GGA-PBEsol gives substitutional Bi on the Co site (BiCo) in double perovskite La₂CoPtO₆ (1-in-4 replacement) a total magnetic moment per cell of 8 μ_B and a largest atomic spin magnetic moment of 2.269 μ_B.

GGA-PBEsol gives Ag substituting for Zn in LiNbO3-type ZnTiO3 (space group R3c) (7.14% Ag) a total magnetic moment per cell of 1 μ_B and a largest atomic spin magnetic moment of 0.392 μ_B.

r²SCAN gives a neutral O vacancy (site 5 of 5) in NiSe2V2O10 (space group P-1) (30-atom cell) a total magnetic moment per cell of 6 μ_B and a largest atomic spin magnetic moment of 1.654 μ_B.

GGA-PBEsol predicts that substitutional Pb on the Zn site (PbZn) in chalcopyrite-type zinc silicon diphosphide (1-in-8 replacement) (remark: doubtful) has a total magnetic moment per cell of 0.204 μ_B and a largest atomic spin magnetic moment of 0.026 μ_B.

PBEsol+U predicts that Ru substituting for V in Ta2VO6 (space group P42/mnm) (1 in 4) (remark: not the ground state) has a total magnetic moment per cell of 9 μ_B and a largest atomic spin magnetic moment of 2.531 μ_B.

HSE predicts that substitutional Ir on the Co site (IrCo) in AgCoF₄ (space group Cmmm) (1-in-4 replacement) (remark: not the ground state) has a total magnetic moment per cell of 12 μ_B and a largest atomic spin magnetic moment of 3.250 μ_B.

GGA-PBEsol predicts that substitutional Ta on the Ag site (TaAg) in chalcopyrite silver indium ditelluride (with 12.5% tantalum) (remark: doubtful: the moment doesn't fit the electron count, so bands are partly filled on this k-mesh) has a total magnetic moment per cell of 0.810 μ_B and a largest atomic spin magnetic moment of 0.440 μ_B.

r²SCAN0 predicts that substitutional Pt on the Pb site (PtPb) in rock-salt lead monotelluride (space group Fm3̄m) (1-in-16 replacement) (remark: doubtful) has a total magnetic moment per cell of 2 μ_B and a largest atomic spin magnetic moment of 0.847 μ_B.

BEEF-vdW predicts that substitutional Pb on the Ge site (PbGe) (next to 6 Fe and 3 Mn) in MnFeGe (space group P31m) (1-in-9 replacement) (remark: doubtful) has a total magnetic moment per cell of 44.31 μ_B.

WC predicts that Bi substituting for Pt in PtN2 (space group Pa-3) (1 in 8) (remark: doubtful) has a total magnetic moment per cell of 0.366 μ_B and a largest atomic spin magnetic moment of 0.033 μ_B.

r²SCAN predicts that a neutral P vacancy defect (VP) (4-fold site) in SrMg₅P₄ (space group P3̄m1) (40-site supercell) (remark: doubtful: the k-mesh, or the interpolation on it, may be too coarse) has a total magnetic moment per cell of 0.999 μ_B and a largest atomic spin magnetic moment of 0.049 μ_B.

GGA-PBEsol predicts that substitutional Sb on the Te site (SbTe) (site 1 of 2) in Cd₆SSe₃Te₂ (space group Pm) (1-in-8 replacement) (remark: doubtful) has a total magnetic moment per cell of 0.164 μ_B and a largest atomic spin magnetic moment of 0.034 μ_B.

r²SCAN+rVV10 predicts that substitutional Pb on the Ta site (PbTa) in M'-yttrium orthotantalate (space group P2/c) (1-in-4 replacement) has a total magnetic moment per cell of 1 μ_B and a largest atomic spin magnetic moment of 0.245 μ_B.

GGA-PBEsol gives substitutional Ni on the Mg site (NiMg) in antifluorite dimagnesium germanide (1-in-32 replacement) (remark: doubtful: the moment doesn't fit the electron count, so bands are partly filled on this k-mesh) a total magnetic moment per cell of 0.889 μ_B and a largest atomic spin magnetic moment of 0.448 μ_B.

r²SCAN predicts that substitutional Nb on the Ge site (NbGe) in Ag₂GeTe₃ (space group Cc) (1-in-6 replacement) has a total magnetic moment per cell of 0.976 μ_B and a largest atomic spin magnetic moment of 0.551 μ_B.

r²SCAN predicts that substitutional Fe on the Co site (FeCo) (7-fold site) in Ta₄Co₅Sb₅ (space group I4̄) (1-in-10 replacement) has a total magnetic moment per cell of 1 μ_B and a largest atomic spin magnetic moment of 1.294 μ_B.

TASK gives a neutral Ni-on-U antisite in UNiO4 (space group Imma) (24-atom cell) a total magnetic moment per cell of 6 μ_B and a largest atomic spin magnetic moment of 1.271 μ_B.

GGA-PBEsol gives Co substituting for Ta in LaTaO4 (space group Cmc21) (1 in 4) a total magnetic moment per cell of 2 μ_B and a largest atomic spin magnetic moment of 1.200 μ_B.

r²SCAN gives substitutional Pd on the Mg site (Pd_Mg) in MgVO₃ (space group Cmcm) (1-in-6 replacement) (remark: doubtful) a total magnetic moment per cell of 4 μ_B.

r²SCAN+D3(BJ)-ATM gives a neutral Cu-on-S antisite defect (CuS) in Cu₂ZnGeS₂Se₂ (space group Fmm2) (40-site supercell) a total magnetic moment per cell of 1 μ_B and a largest atomic spin magnetic moment of 0.131 μ_B.

r²SCAN gives a neutral Rb vacancy defect (VRb) (10-fold site) in Rb₃NiF₇ (space group P4/mbm) (44-site supercell) a total magnetic moment per cell of 1 μ_B and a largest atomic spin magnetic moment of 0.295 μ_B.

GGA-PBEsol predicts that a neutral U-on-Na antisite in Na2UF6 (space group P321) (27-atom cell) has a total magnetic moment per cell of 11 μ_B and a largest atomic spin magnetic moment of 2.278 μ_B.

WC gives substitutional Co on the Cu site (CoCu) in stannite copper zinc tin selenide (1-in-8 replacement) (remark: doubtful: the moment doesn't fit the electron count, so bands are partly filled on this k-mesh) a total magnetic moment per cell of 2.377 μ_B and a largest atomic spin magnetic moment of 2.084 μ_B.

r²SCAN+D3(BJ) predicts that substitutional Bi on the Se site (BiSe) (site 2 of 2) in selenious anhydride (SeO₂) (space group Pmc2₁) (1-in-8 replacement) has a total magnetic moment per cell of 1 μ_B and a largest atomic spin magnetic moment of 0.458 μ_B.